Computed values

TiSiO4 [F-43m] by PBEsol → mean electronic relative permittivity 2.597, long-wavelength refractive index (mean over directions) 1.612, birefringence (extraordinary less ordinary index) 0.000